## Sr2CaS3 in Immm
r2SCAN+rVV10 results
highest phonon frequency: 317 cm-1
highest longitudinal phonon frequency at gamma: 317 cm-1
mean phonon frequency: 175 cm-1
Debye temperature of the mean phonon frequency: 336 K
widest phonon gap: 0 cm-1
zero point energy: 32.6 meV/atom

## Ag3F5 in C2/m
r2SCAN results
remark: has imaginary modes; may be too low, without LO-TO splitting
highest phonon frequency: 478 cm-1

## double perovskite Sr2CoUO6
r2SCAN+U results
highest phonon frequency: 727 cm-1
mean phonon frequency: 280 cm-1
Debye temperature of the mean phonon frequency: 536 K
widest phonon gap: 45 cm-1
zero point energy: 52.0 meV/atom
isochoric specific heat at 298 K: 0.368 J/(g K)

## In2Sn3F8 in C2/c
r2SCAN+rVV10 results
highest phonon frequency: 479 cm-1
highest longitudinal phonon frequency at gamma: 479 cm-1

## parakeldyshite (Na2ZrSi2O7) in P-1
r2SCAN results
highest phonon frequency: 1138 cm-1
highest longitudinal phonon frequency at gamma: 1138 cm-1
mean phonon frequency: 427 cm-1
Debye temperature of the mean phonon frequency: 820 K
widest phonon gap: 133 cm-1
zero point energy: 79.5 meV/atom

## ZnMnCr2F8 in C2/m
r2SCAN+U results
highest phonon frequency: 589 cm-1
highest longitudinal phonon frequency at gamma: 588 cm-1
mean phonon frequency: 255 cm-1
Debye temperature of the mean phonon frequency: 490 K
widest phonon gap: 0 cm-1
zero point energy: 47.5 meV/atom

## Ba2CaAg2S4 in C2/m
r2SCAN+rVV10 results
highest phonon frequency: 293 cm-1
highest longitudinal phonon frequency at gamma: 290 cm-1
mean phonon frequency: 147 cm-1
Debye temperature of the mean phonon frequency: 282 K
widest phonon gap: 0 cm-1
zero point energy: 27.3 meV/atom

## lanthanum(III) tungstate in C2/c
r2SCAN results
highest phonon frequency: 975 cm-1
highest longitudinal phonon frequency at gamma: 975 cm-1
mean phonon frequency: 368 cm-1
Debye temperature of the mean phonon frequency: 706 K
widest phonon gap: 92 cm-1
zero point energy: 68.4 meV/atom

## BaSn3O4 in P-62c
r2SCAN results
highest phonon frequency: 636 cm-1
highest longitudinal phonon frequency at gamma: 633 cm-1
mean phonon frequency: 251 cm-1
Debye temperature of the mean phonon frequency: 481 K
widest phonon gap: 45 cm-1
zero point energy: 46.7 meV/atom